r²SCAN+rVV10 run on gallium arsenide (GaAs) (P4_2/mnm) finished: constant-volume heat capacity at 50 K = 14.2 J/(mol K), constant-volume heat capacity at 100 K = 29.6 J/(mol K), constant-volume heat capacity at 200 K = 42.6 J/(mol K), constant-volume heat capacity at 298 K = 46.4 J/(mol K), constant-volume heat capacity at 600 K = 49.0 J/(mol K), constant-volume heat capacity at 1000 K = 49.6 J/(mol K); vs measured: GaAs (zincblende, F-43m): heat capacity 50.6 J/(mol K) (300 K)
r²SCAN run on Au4Sb (Imma) finished: formation energy relative to the convex hull = 136 meV/atom, cohesive energy = 3.13 eV atom⁻¹, density of states at the Fermi energy = 0.30 per eV per atom, bare linear specific-heat coefficient γb = 3.55 mJ/(mol K²), calculated density = 15.57 g/cc, formation energy E_f calculated with spin–orbit coupling (SOC) = 0.132 eV atom⁻¹